First-principles data

Crystal	Symmetry	Case	Theory	Result
ScZr2Ag	Pmma	-	r²SCAN	minimum Sc–Ag interatomic distance 2.96 Å; minimum Zr–Ag interatomic distance 2.99 Å; shortest Zr–Zr distance 3.11 Å
Cd1 Cs1 F5 Rb2	Immm, orthorhombic	-1.5% (100) biaxial strain	HSE	unit cell dimension a 4.478 Å; b 6.519 Å; c lattice constant 12.99 Å; D$_{calc}$ 4.478 g/cm³; average nearest-neighbor distance 2.456 Å; shortest Rb nearest-neighbour distance 2.709 Å